Computed values

Q: What does r2SCAN give for Ga2SiO4F2 [#62] (at a temperature of 300 K)?
A: The frequency below which heat is carried in 100 nm grains (50%) is 91 cm-1 and the frequency below which heat is carried in 100 nm grains (90%) is 237 cm-1.